Calculated properties

| crystal | space group | method | result |
|---|---|---|---|
| HgK2GeO4 | I-4, #82 | r2SCAN | m*_DOS (electrons) 0.45 m₀; effective DOS N_c (T = 300 K) 7.6e+18 per cm³; energy of the next conduction band above the lowest one 4.35 eV; m_h 8.3 m₀; m_h* (DOS) 12 m₀; effective valence band density of states (300 K) 1e+21 per cm³ |
| PuKF4 | P4/mmm, #123 | r2SCAN | m*_DOS (electrons) 16 m₀; effective DOS N_c (T = 300 K) 1.6e+21 per cm³; separation between the lowest conduction band and the next one of the same spin 0.01 eV; m_h* (DOS) 48 m₀; effective valence band density of states (300 K) 8.5e+21 per cm³; energy offset ΔE to the next same-spin valence band 0.00 eV |
| V2Ag2O7 | Fdd2, #43 | r2SCAN | m*_DOS (electrons) 14 m₀; effective DOS N_c (T = 300 K) 1.4e+21 per cm³; separation between the lowest conduction band and the next one of the same spin 0.00 eV; m_h 8.8 m₀; m_h* (DOS) 11 m₀; effective valence band density of states (300 K) 8.9e+20 per cm³ |
| C10H16Br4Se | C2/c | r2SCAN+rVV10 | m*_DOS (electrons) 14 m₀; effective DOS N_c (T = 300 K) 1.3e+21 per cm³; energy of the next conduction band above the lowest one 0.00 eV; m_h 4.7 m₀; m_h* (DOS) 4.4 m₀; effective valence band density of states (300 K) 2.3e+20 per cm³ |
| Bi2TeS2 | R3m | r2SCAN+rVV10 | m*_DOS (electrons) 0.32 m₀; effective DOS N_c (T = 300 K) 4.5e+18 per cm³; energy of the next conduction band above the lowest one 0.88 eV; m_h 0.72 m₀; m_h* (DOS) 1.2 m₀; effective valence band density of states (300 K) 3.4e+19 per cm³ |
| Li3Tl3ZnBr8 | R-3m | r2SCAN+rVV10 | m*_DOS (electrons) 0.43 m₀; effective DOS N_c (T = 300 K) 7e+18 per cm³; energy of the next conduction band above the lowest one 0.71 eV; m_h 0.69 m₀; m_h* (DOS) 1.1 m₀; effective valence band density of states (300 K) 2.9e+19 per cm³ |
| BiLi2SbTe4 | P2/m, #10 | r2SCAN+rVV10 | m*_DOS (electrons) 0.34 m₀; effective DOS N_c (T = 300 K) 4.9e+18 per cm³; energy of the next conduction band above the lowest one 0.21 eV; m_h 0.62 m₀; m_h* (DOS) 1.8 m₀; effective valence band density of states (300 K) 5.9e+19 per cm³ |
| LiNaTeCl6 | P-31c, #163 | r2SCAN+rVV10 | m*_DOS (electrons) 13 m₀; effective DOS N_c (T = 300 K) 1.1e+21 per cm³; energy of the next conduction band above the lowest one 0.00 eV; m_h 10 m₀; m_h* (DOS) 20 m₀; effective valence band density of states (300 K) 2.2e+21 per cm³ |
| CeHBrCl | P-6m2 | r2SCAN+rVV10 | m*_DOS (electrons) 31 m₀; effective DOS N_c (T = 300 K) 4.2e+21 per cm³; separation between the lowest conduction band and the next one of the same spin 0.00 eV; m_h* (DOS) 16 m₀; effective valence band density of states (300 K) 1.7e+21 per cm³; energy offset ΔE to the next same-spin valence band 0.00 eV |
| C8H4N4S2 | P21/c, #14 | r2SCAN+rVV10 | m*_DOS (electrons) 2.1 m₀; effective DOS N_c (T = 300 K) 7.4e+19 per cm³; energy of the next conduction band above the lowest one 0.00 eV; m_h 2.3 m₀; m_h* (DOS) 2.2 m₀; effective valence band density of states (300 K) 8.3e+19 per cm³ |
| Lu7GdO12 | I212121, #24 | r2SCAN | m*_DOS (electrons) 0.36 m₀; effective DOS N_c (T = 300 K) 5.5e+18 per cm³; separation between the lowest conduction band and the next one of the same spin 0.64 eV; energy distance to the bottom of the conduction band of opposite spin 0.03 eV; m_h 3.9 m₀; m_h* (DOS) 3.7 m₀ |
| VNa3O3S | R3c, #161 | r2SCAN | m*_DOS (electrons) 9.5 m₀; effective DOS N_c (T = 300 K) 7.4e+20 per cm³; energy of the next conduction band above the lowest one 0.00 eV; m_h 5.8 m₀; m_h* (DOS) 12 m₀; effective valence band density of states (300 K) 1e+21 per cm³ |